First-principles data

(110) Co4NiAl5 surface (P4/mmm), 6.0 Å film by HSEsol (remark: doubtful: it includes the strain energy of another functional's geometry) => γ_surf 2.51 J/m^2
NbSeBr3 (P2/c) by r2SCAN+rVV10 => E_hull 0.0 meV/atom, cohesive energy (E_coh) 3.77 eV atom⁻¹, calculated density 4.83 g/cc
BaZn2O3 (Immm), at 300 K by DFT (r2SCAN) => lattice contribution to the thermal conductivity 4.1 W/(m·K), kL (no isotope scattering) 4.1 W/(m·K), lattice thermal conductivity including grain-boundary scattering (100 nm grains) 3.0 W/(m·K), thermal diffusivity due to phonons 1.5 mm²/s, heat capacity at constant volume (Cv) 2.69 MJ/(m³ K), heat-capacity-weighted anharmonic linewidth (% of frequency) 4.8
Ag9AlS6 (P1) by DFT (r2SCAN) => second-order elastic constant C44 8.9 GPa, second-order elastic constant C55 10.6 GPa, second-order elastic constant C66 13.2 GPa, second-order elastic constant C14 -0.1 GPa, second-order elastic constant C15 1.0 GPa, second-order elastic constant C16 1.1 GPa
HfMgTi2Sb2 (I4mm), on the lattice of HfMgTi2Bi2 by PBEsol+DMFT => theoretical Eg 0.00 eV
La2WO6 (Pmn2_1), antisite W on the La sublattice, site 4b at 0.16 0.01 0.51 by r2SCAN with HSE06 band edges (remark: further charges may be stable) => number of unpaired electrons (q = +3) 0.00, number of unpaired electrons (q = +2) 1, number of unpaired electrons (q = +1) 0.00
scandium fluoride (Pm-3m) by revPBE => theoretical min. direct gap 6.55 eV
Cu (111)/SrF2 (111) (fluorite type) stack by r2SCAN+rVV10 (remark: this method failed a lab check: a work of adhesion's change between two substrates) => ideal work of separation (W_sep) 0.460 J/m^2, min(W_sep, 2γ_metal) 0.461 J/m^2, wetting angle 139 degrees
delafossite AgRhO2 (R-3m) by DFT (r2SCAN) => principal EFG component Vzz at the Ag site -16.4 ×10²¹ V/m², quadrupole asymmetry parameter for silver 0.00, principal EFG component Vzz at the Rh site 1.06 ×10²¹ V/m², quadrupole asymmetry parameter for rhodium 0.00, principal EFG component Vzz at the O site 1.25 ×10²¹ V/m², quadrupole asymmetry parameter for oxygen 0.00
α-ferric oxyhydroxide, at 300 K by r2SCAN+U => lattice contribution to the thermal conductivity 14 W/(m·K), kL (no isotope scattering) 14 W/(m·K), lattice thermal conductivity including grain-boundary scattering (100 nm grains) 8.3 W/(m·K), thermal diffusivity due to phonons 4.6 mm²/s, heat capacity at constant volume (Cv) 2.97 MJ/(m³ K), heat-capacity-weighted anharmonic linewidth (% of frequency) 1.7; vs observed: thermal conductivity = 2.91 W/(m K) (goethite, polycrystal, 298 K)
(110) HfZr2Ag surface (P4/mmm), 11.1 Å film by DFT (LDA) => theoretical Eg 0.00 eV
Ni3IrGe4 (Pm) by DFT (r2SCAN) => second-order elastic constant C11 256 GPa, second-order elastic constant C12 155 GPa, second-order elastic constant C13 116 GPa, second-order elastic constant C22 202 GPa, second-order elastic constant C23 116 GPa, second-order elastic constant C33 225 GPa